DFT results

Formula & Symmetry & System & Functional & Remark & Result \\
\hline
Pd$_{4}$LaAs$_{3}$ & P4/mmm & - & DFT-r2SCAN & - & number of electrons in occupied 4s states per As atom 1.6; mean energy of the filled arsenic 4s states measured from the Fermi level -11.85 eV; number of electrons in occupied 4p states per As atom 3.5; mean energy of the filled arsenic 4p states measured from the Fermi level -4.33 eV \\
Ta6AlGe & Pm-3 & - & DFT-r2SCAN & - & unscreened intraband plasma energy 4.29 eV; lowest plasmon energy 20.06 eV; opaque-surface solar absorptance α$_{sol}$ 41 %; visible light transmittance of a 10 nm film 16 %; ⟨ε$_{2}$^inter⟩ (800–2500 nm) 36 \\
Tl2PuO2Cl4 & C2/m & - & r2SCAN+U & - & Pu spin moment magnitude (with SOC) 1.50 μB; total spin magnetic moment with spin-orbit coupling 1.87 μB per formula unit \\
Mg$_{12}$ScY$_{3}$ & P4/mmm & - & DFT-r2SCAN & - & number of electrons in occupied 4d states per Y atom 2.9; mean energy of the filled yttrium 4d states measured from the Fermi level -1.03 eV; number of electrons in occupied 3d states per Sc atom 2.2; mean energy of the filled scandium 3d states measured from the Fermi level -0.83 eV \\
Ir$_{4}$NiLa$_{2}$Si$_{3}$ & P$\bar{4}$m2 & - & DFT-r2SCAN & - & electronic density of states at the Fermi level N(E$_{F}$) 0.50 per eV per atom \\
Cu$_{2}$SrSiSe$_{4}$ & I222 & mobile holes (h⁺) & HSE06 with spin–orbit coupling & - & thermoelectric power at 600 K and a carrier density of 1e+18 cm⁻³ 470 μV/K; thermoelectric power at 600 K and a carrier density of 1e+19 cm⁻³ 276 μV/K; thermoelectric power at 600 K and a carrier density of 1e+20 cm⁻³ 110 μV/K \\
Sn$_{7}$Co$_{2}$La$_{3}$ & Cmmm & - & DFT-r2SCAN & - & CIE 1976 lightness 78; CIELAB a* (+ red, − green) -1; b* 2; chroma (C*$_{ab}$) 2 \\
ε-Bi2O3 & Pccn & at 300 K & DFT-r2SCAN & - & κ$_{lat}$ (a axis) 0.99 W/(m·K); lattice thermal conductivity along the b axis 2.7 W/(m·K); κ$_{L}$ along c 1.5 W/(m·K) \\
RuHf$_{2}$ & P4/mmm & - & DFT-PBEsol & - & cell volume per atom 18.0 Å^3/atom \\
quadruple perovskite Sn$_{4}$Cu$_{3}$SrO$_{12}$ & - & - & r2SCAN+U & - & four-phonon contribution to the total scattering rate of heat-carrying phonons at 300 K (BTE, r2SCAN+U) 5.1 % \\
ThNa$_{4}$S$_{4}$ & C2/m & - & r2SCAN+rVV10 & - & number of electrons in occupied 6d states per Th atom 2.3; number of electrons in occupied 5f states per Th atom 0.7; occupied Th 5f band center relative to the valence band maximum -0.80 eV; number of electrons in occupied 3p states per S atom 5.0; occupied S 3p band center relative to the valence band maximum -1.13 eV \\
BaAg10Zn2 & Fmmm & - & DFT-r2SCAN & - & formation energy -0.09 eV/atom \\
CuCa$_{2}$O$_{2}$Cl & R$\bar{3}$m & - & DFT-HSE06 & - & calculated minimum direct band gap 4.28 eV; calculated SOC-corrected band gap 4.18 eV \\
CdAg$_{2}$SiS$_{4}$ & Pmn2$_{1}$ & - & PBE0-1/3 & - & lowest ω$_{opt}$(Γ) (< 0 if imaginary) 35.46 cm⁻¹ \\
Pt$_{7}$Sc$_{16}$Ge$_{8}$ & Pm & - & DFT-r2SCAN & the magnetic order is undecided & magnetic moment 0.04 μ_B/atom \\
Ag$_{2}$Sr$_{2}$F$_{7}$ & C2/m & - & DFT-r2SCAN & - & average Bader charge of Ag 1.02 e; average Bader charge of Sr 1.72 e; average Bader charge of F -0.78 e \\